{"formula": "MoPt2Zn", "sg": "P4/mmm, no. 123", "xc": "DFT (r2SCAN)", "(Vxx − Vyy)/Vzz at the Mo site": 0.00, "electric field gradient (EFG) Vzz at zinc nuclei [×10²¹ V/m²]": -1.47, "(Vxx − Vyy)/Vzz at the Zn site": 0.00}